r2SCAN+rVV10 predicts that Na2LaSbS4 (C2) has a net magnetization of 0.00 μ_B/atom.

r2SCAN with HSE06 band edges gives a EuSi2/Cd2SeTe(001) Schottky contact (remark: this method failed a lab check: a barrier's change between two contacts on one III–V crystal; this method failed a lab check: a barrier's change between two nitrides or other such compounds on Si or Ge) an n-type Schottky barrier of -0.49 eV and a p-type Schottky barrier of 1.59 eV.

MS2 gives SbGaO2Se (P4mm) (+0.75% biaxial strain in the (001) plane) (remark: doubtful: the pseudopotential, basis or grid may have caused an error) a calculated minimum direct energy gap of 1.686 eV.

r2SCAN meta-GGA predicts that Y3NiCu3 (C2/m) has a ratio of absorption cross-section to particle volume for a small sphere suspended in water at wavelengths of 400 to 700 nm of 23 μm²/μm³ and a ratio of absorption cross-section to particle volume for a small sphere suspended in water at wavelengths of 700 to 1350 nm of 5.3 μm²/μm³.

r2SCAN+rVV10 predicts that glassy (SiO2)0.65(Y2O3)0.159(La2O3)0.115(ZrO2)0.076 (remark: a learned potential made the glass; this method failed its lab check; its conductivities tend to be low) has an AF thermal conductivity at 300 K of 0.687 W/(m·K) and a thermal diffusivity α at 300 K of 0.332 mm²/s.

HSE06+SOC gives In0.5625Al0.4375As/In0.125Ga0.875As0.125Sb0.875 on InP(001) a conduction band discontinuity ΔEc (positive if higher in In0.125Ga0.875As0.125Sb0.875) of 0.285 eV, a valence band discontinuity ΔEv (positive if higher in In0.5625Al0.4375As) of -1.06 eV, a calculated band gap Eg of In0.5625Al0.4375As of 1.29 eV and a calculated band gap Eg of In0.125Ga0.875As0.125Sb0.875 of 0.517 eV.

r2SCAN+rVV10 predicts that Rb2CeTe3 (C2/m) has a Ce-site Vzz of -0.52 ×10²¹ V/m² and a η of the EFG at Ce of 0.85.

r2SCAN meta-GGA gives ScAl (Pbcm) a TCW of 45 K.

r2SCAN meta-GGA gives WTc (P42/mmc) a G of 127 GPa and a Young's modulus (Y) of 337 GPa.

r2SCAN meta-GGA predicts that NiV2Se4 (C2/m) has a volume dependence of the magnetic moment, ∂ln m/∂ln V of 0.56 and a bulk modulus of elasticity of 73.2 GPa.

r2SCAN meta-GGA predicts that BaY4Si3O13 (P6_3) has an energy above the convex hull of 23 meV atom⁻¹, an atomisation energy per atom of 6.84 eV per atom and a density of 4.85 g cm⁻³.

r2SCAN meta-GGA gives Ni5Cu6Zn (Cmmm) an ε″ (interband, 3 eV) of 10 and an ε″ (interband, 5 eV) of 7.2.

r2SCAN+U gives La3AcCu2O8 (P4mm) an average volume of lanthanum atoms by Bader partitioning of 17.9 Å3, an average volume of copper atoms by Bader partitioning of 12.6 Å3, an average volume of actinium atoms by Bader partitioning of 20.7 Å3 and an average volume of oxygen atoms by Bader partitioning of 13.3 Å3.

r2SCAN+rVV10 gives Rb2As3 (Fmmm) an ω_max of 288 cm^-1, a centroid of the phonon DOS of 111 cm^-1, a Debye temperature from the mean lattice vibrational frequency of 214 K, a largest phonon band gap of 69 cm^-1, a ZPE of 20.7 meV atom⁻¹ and an isochoric specific heat capacity (298 K) of 0.305 J/(g K).

r2SCAN meta-GGA gives LaSc3(BO3)4 (C2/c) a centre wavenumber of the strongest Raman band of 1247 cm^-1, an area % of the strongest Raman peak of 8, a scattering efficiency of the strongest Raman-active phonon of 18 ×10⁻⁹ per cm per sr, a Raman efficiency (total) of 230 ×10⁻⁹ per cm per sr and an average electronic contribution to the dielectric constant of 3.50.

r2SCAN meta-GGA predicts that NpBe2Si2 (P4/nmm) has a Np 6d projected DOS at the Fermi level (states/eV per Np atom) of 0.29, a Np 5f projected DOS at the Fermi level (states/eV per Np atom) of 0.77 and a Si 3p projected DOS at the Fermi level (states/eV per Si atom) of 0.11.

HSE06 hybrid DFT predicts that Mg4IrPtAl2 (P-6m2) (+2% biaxial strain in the (0001) plane, other dimensions held) (remark: doubtful) has an energy relative to the unstrained structure of 11.62 meV atom⁻¹.

r2SCAN meta-GGA predicts that BaGa(PO4)2 (P-3) has a Curie transition temperature of 122 K, a mean-field critical temperature of 157 K, a TCW of 157 K and a spin-wave bandwidth of 308 meV.

r2SCAN+SOC predicts that Ag2HgGeTeS3 (Cm) (remark: The undoped crystal's own electrons and holes change the coefficient by 10 μV/K or more up to 10¹⁸ per cm³ at 300 K, up to 10¹⁹ at 600 K and up to 10²⁰ at 900 K, and the second set's often at heavier doping and lower temperature too. Those values, of which some even have their sign reversed, hang on the gap, and on giving electrons and holes the same relaxation time. r2SCAN usually makes a gap too narrow. HSE06 gives these bands a gap of 0.80 eV) has a Seebeck coefficient S of the undoped material at 300 K along the principal axis of lowest conductivity of -431 μV/K, a Seebeck coefficient S of the undoped material at 600 K along the principal axis of lowest conductivity of -234 μV/K and a Seebeck coefficient S of the undoped material at 900 K along the principal axis of lowest conductivity of -180 μV/K.

r2SCAN+rVV10 gives AgSnSbSe3 (P2_1/m) an Ag 4d PDOS per atom integrated over occupied states of 9.8, an occupied Ag 4d band center relative to the valence band maximum of -4.20 eV, a Sn 5s PDOS per atom integrated over occupied states of 1.9, an occupied Sn 5s band center relative to the valence band maximum of -5.94 eV, a Sn 5p PDOS per atom integrated over occupied states of 1.7 and a Sb 5s PDOS per atom integrated over occupied states of 1.9.

rSCAN gives Ti3HfC4 (Cmmm) (-3% biaxial strain in the (001) plane) a N(E) within ~0.2 eV of EF of 0.130 states/eV per atom.

PBEsol+DMFT predicts that AgNi2VS4 (P-42m) (-1% biaxial strain in the (001) plane) has a calculated band gap of 0.00 eV.

r2SCAN meta-GGA predicts that LiBa4Tl3 (R-3m) has a V/N of 39.6 Å^3/atom.

r2SCAN meta-GGA gives ScCoSn (Pnma) (no spin) a G of 50.7 GPa and a Young's modulus (Y) of 131 GPa.

r2SCAN+rVV10 predicts that CaNaSCl (R3m) (remark: without LO-TO splitting) has a highest optical phonon frequency at Γ of 290 cm^-1.

r2SCAN meta-GGA predicts that HfO2 (Pbcn) has a static dielectric constant κ of 21.6. In the lab, HfO2 (phase not stated) shows a static permittivity of 25 (298 K).

r2SCAN with HSE06 band edges gives a W_Nb center in GaNbO4 (C2/m) (remark: further charges may be stable) a number of unpaired electrons per defect of charge +1 of 0.00 and a number of unpaired electrons per defect of charge 0 of 1.

DFT (PBEsol) gives TaGaAs (P4/nmm) an e-ph resistivity at 300 K (I ∥ ab) of 16.73 μΩ·cm, a phonon-induced electrical resistivity in the c direction at 300 K of 49.22 μΩ·cm, an electron-phonon coupling strength λ of 0.413 and an electron mean free path λ (300 K) of 7.691 nm.

DFT (PBEsol) predicts that In2Si2O7 (P21/c) has a lowest ω_opt(Γ) (< 0 if imaginary) of 68.40 cm^-1, a direction-averaged optical dielectric constant of 3.544 and a long-wavelength refractive index n∞ averaged over polarisation directions of 1.883.

DFT (PBEsol) gives Ag3ClI2 (Imm2) (remark: without LO-TO splitting) a highest optical phonon frequency at Γ of 183 cm^-1.

r2SCAN+SOC predicts that ErZnAsO (P4/nmm) has a thermopower S (undoped, a direction, 900 K) of 460 μV/K and a Seebeck coefficient Sc of the undoped material at 900 K of -469 μV/K.

PBEsol+SOC gives CuCoP2O7 (C2) (at 16 GPa) (remark: doubtful: the run may have ended in a false, metastable or unconverged electronic or spin state) a net magnetization of 0.29 μ_B/atom.